Formula	Method	Ideal work of separation [J/m^2]	d_min (film–substrate) [angstrom]	Contact potential [eV]
I41/amd Sn(100) on P21/c MoO2(010)	r2SCAN+rVV10	0.829	2.16	-1.96